First-principles data

Calculations on triclinic Cd₂SiGeP₃As (space group P1, No. 1) with LDA yield a volume of the unit cell of 174.3 Å³, a number of formula units Z of 1 and a volume per atom of 21.79 Å³.
With r²SCAN, we obtain for rhombohedral ZrNbFe₃Rh (space group R3m, No. 160) a volume of the unit cell (hexagonal axes, Z = 3) of 265.5 Å³.
Calculations on tetragonal ZrGeN₂ (space group P4/mmm, No. 123) with GGA-PBEsol yield a volume of the unit cell of 47.25 Å³, a number of atoms in the cell of 4 and a volume per atom of 11.81 Å³.
Calculations on Hg3Zn2Te5 (space group I-4m2) with PET-OMAD-S+D3(BJ) (machine-learned potential) yield a volume of the unit cell of 613.1 Å³, a number of atoms in the cell of 20 and a volume per atom of 30.65 Å³.